DFT results

Q: What does WC give for Ca3AsBi (Pm-3m)?
A: The volume of the conventional unit cell is 162.2 Å³ and the number of atoms in the cell is 5.